Simulation summary

r2SCAN gives the (104) Fe3Rh2Ir3 surface (P4/mmm, No. 123) a work function of 5.06 eV.

r2SCAN predicts that the (011) surface of ZrTa2C2 (Immm) has a work function of 3.86 eV.

r2SCAN gives the (101) rutile vanadium dioxide surface (O termination above V) a work function of 5.18 eV. When VO2 (P21/c) is measured, the work function is 4.81 eV.

PBEsol predicts that the (100) BaIr2GaSn surface (P4/nmm, No. 129) (4.4-Å-thick slab) has a work function of 2.97 eV.